stannite Ag2CdGeSe4 (I-42m) by Boltzmann equation in the hybrid HSE06 => HSE06 BTE fraction of phonon thermal conductivity arising from intermode tunneling at 300 K 13.47 %, κ_ph anisotropy ratio (max/min, 300 K, HSE06-BTE) 1.10, smallest eigenvalue of κ_lat (HSE06, phonon BTE, T = 300 K) 0.86 W m⁻¹ K⁻¹, mean relative phonon linewidth at 300 K (BTE, HSE06) 6.07 %, directionally averaged HSE06 κ_L at 300 K 0.90 W m⁻¹ K⁻¹
tetragonal SrV4O9 (P4/n) by Boltzmann equation in the hybrid HSE06 => HSE06 BTE fraction of phonon thermal conductivity arising from intermode tunneling at 300 K 6.17 %, mean relative phonon linewidth at 300 K (BTE, HSE06) 1.39 %
cubic ordered Ga0.75Al0.25P (P-43m) by Boltzmann equation in the hybrid HSE06 => HSE06 BTE fraction of phonon thermal conductivity arising from intermode tunneling at 300 K 0.34 %, κ_ph anisotropy ratio (max/min, 300 K, HSE06-BTE) 1.00, smallest eigenvalue of κ_lat (HSE06, phonon BTE, T = 300 K) 62.15 W m⁻¹ K⁻¹, mean relative phonon linewidth at 300 K (BTE, HSE06) 0.56 %, directionally averaged HSE06 κ_L at 300 K 62.15 W m⁻¹ K⁻¹
triclinic V4O7F5 (P1) by Boltzmann equation in the hybrid HSE06 => HSE06 BTE fraction of phonon thermal conductivity arising from intermode tunneling at 300 K 20.73 %, mean relative phonon linewidth at 300 K (BTE, HSE06) 3.55 %